Computed values

We ran PBEsol on AgPt<sub>2</sub>YO<sub>4</sub> (Immm) (cell parameters taken from AgPt<sub>2</sub>BiO<sub>4</sub>) and found that its calculated VBM–CBM gap is 0.00 eV.

When chalcopyrite CdSnP<sub>2</sub> (I-42d) is calculated with PBEsol, the calculated VBM–CBM gap is 0.36 eV. When it is measured, the band gap is 1.17 eV (chalcopyrite, direct, lowest interband transition A).